{"compound": "Zr4Ta4N11", "space_group": "C2/m", "method": "r2SCAN meta-GGA", "density [g cm⁻³]": 7.83, "E_hull (compound itself excluded from the hull) [meV atom⁻¹]": 26, "cohesive energy (E_coh) [eV atom⁻¹]": 7.15, "total DOS at the Fermi energy [per eV per atom]": 0.05}
{"compound": "TaMo2SiC4", "space_group": "P3m1", "method": "LAK", "V/N [A^3/atom]": 12.6}
{"compound": "Y3PtAg2", "space_group": "P-3m1", "method": "r2SCAN meta-GGA", "elastic stiffness C11 [GPa]": 132, "elastic stiffness C12 [GPa]": 70.3, "elastic stiffness C13 [GPa]": 62.2, "elastic stiffness C33 [GPa]": 132, "elastic stiffness C44 [GPa]": 34.0, "elastic stiffness C14 [GPa]": -0.1}
{"compound": "Mg3Zr2Pt2", "space_group": "R-3m", "method": "r2SCAN meta-GGA", "average net Bader charge per Mg atom [e]": 1.48, "average net Bader charge per Zr atom [e]": 1.46, "average net Bader charge per Pt atom [e]": -3.68}